With r2SCAN, we obtain for the Y-Rh compound Y₅Rh₂ [C2/c] a ρλ along the worst axis of 29.7 ×10⁻¹⁶ Ω m² and a charge-current spin polarization P_j of 0.0 %.